DFT results

According to DFT (PBEsol), NaCuSe in P4/nmm has a volume of the unit cell (6 atoms) of 110.3 Å³ and a volume per atom of 18.38 Å³.
At the DFT (PBEsol) level, HgZn$_2$O$_3$ in C2/m, #12 shows a volume of the unit cell (12 atoms) of 143.3 Å³.
According to PBEsol+U, AlFeO$_3$ in R32, #155 has a volume of the unit cell (hexagonal axes, Z = 6) of 277.0 Å³.
According to DFT-LDA, AuLuSSe in R$\bar{3}$m, #166 has a volume of the unit cell (hexagonal axes) of 504.9 Å³ and a number of formula units Z of 6.
At the r2SCAN+D3(BJ) level, As2Te3 in C2/m shows a volume of the unit cell (10 atoms) of 283.9 Å³.
At the DFT-LDA level, AlGaY$_2$ in P4/mmm, #123 shows a volume of the unit cell of 86.19 Å³ and a number of formula units Z of 1.
According to DFT (PBE), Ga4AlAs5 in I-4 has a volume of the unit cell of 478.1 Å³ and a number of formula units Z of 2.
At the HISS+SOC level, Ta2Nb2Se3S3 in Pm shows a volume of the unit cell of 189.6 Å³ and a number of atoms in the cell of 10.
At the DFT (r2SCAN) level, Ca4Au in Fdd2 shows a volume of the unit cell of 1538 Å³, a number of atoms in the cell of 40 and a volume per atom of 38.44 Å³.
According to DFT (r2SCAN), InZnAsSe in R3m, #160 has a volume of the unit cell (hexagonal axes, 12 atoms) of 310.0 Å³.
At the DFT-LDA level, Nb$_3$TiS$_8$ in P$\bar{3}$m1, #164 shows a volume of the unit cell (Z = 1) of 211.6 Å³.
According to DFT (PBEsol), AlInGaScN$_4$ in Pm, #6 has a volume of the unit cell of 102.1 Å³ and a number of formula units Z of 1.
According to DFT (r2SCAN), Cu$_5$Zr$_3$ in P$\bar{1}$, #2 has a volume of the unit cell (24 atoms) of 381.4 Å³.
At the DFT (r2SCAN) level, W$_7$Si$_3$ in P4/nmm, #129 shows a volume of the unit cell (20 atoms) of 295.6 Å³.
According to hybrid DFT (HSE06), Mo$_8$Ni$_2$Ta in C2/m, #12 has a volume of the unit cell of 325.9 Å³, a number of atoms in the cell of 22 and a volume per atom of 14.82 Å³.
According to PET-OMAD-S (machine-learned potential), AsVO$_4$ in I4$_1$/amd, #141 has a volume of the unit cell of 286.0 Å³ and a number of atoms in the cell of 24.
According to r2SCAN+D3(BJ), MgTe in Pmmn, #59 has a volume of the unit cell (12 atoms) of 416.2 Å³.
At the PBE+U level, CrLi$_2$SiO$_5$ in Pmn2$_1$, #31 shows a volume of the unit cell of 183.6 Å³, a number of atoms in the cell of 18 and a volume per atom of 10.20 Å³.
According to DFT (PBEsol), In$_2$HgPt$_3$ in P4/mmm, #123 has a volume of the unit cell (6 atoms) of 104.2 Å³ and a volume per atom of 17.36 Å³.
At the SevenNet-0 (machine-learned potential) level, MoZrN$_2$ in Pmm2, #25 shows a volume of the unit cell (Z = 1) of 44.62 Å³.
At the PET-OMAD-S (machine-learned potential) level, PtLi$_2$Sb in F$\bar{4}$3m, #216 shows a volume of the unit cell of 247.5 Å³ and a number of formula units Z of 4.
According to DFT (r2SCAN), Al$_5$NiSc in P4/mmm, #123 has a volume of the unit cell (7 atoms) of 112.4 Å³.
According to r2SCAN-L, ordered Au$_3$Ta$_{0.5}$Nb$_{0.5}$S$_4$ in P$\bar{4}$m2, #115 has a volume of the unit cell (16 atoms) of 426.9 Å³ and a volume per atom of 26.68 Å³.
According to r2SCAN+rVV10, BaNi2Cd in R-3m has a volume of the unit cell (hexagonal axes) of 269.4 Å³ and a number of formula units Z of 3.